Calculated properties

With r²SCAN+SOC, we obtain for Pt₃Si (I4/mcm) a unit-cell volume of 235.2 Å³ and a number of atoms in the cell of 16.
Calculations on In₃GaPSb₂As (Pmm2) with r²SCAN yield a volume of the conventional unit cell of 235.9 Å³, a number of formula units Z of 1 and a volume per atom of 29.49 Å³.
With N12, we obtain for rock-salt YSe (Fm-3m) a cell volume of 183.0 Å³ and a number of formula units Z of 4.
With PET-OMat-S (machine-learned potential), we obtain for Co₆HfZrTiSi₆ (Fmm2) a cell volume V (Z = 4) of 796.2 Å³.